When Zr2V3W (R-3m) is calculated with DFT-r2SCAN, the ε′(633 nm) is 3.5 and the absorptive part ε2 of the complex permittivity for 633 nm light is 35.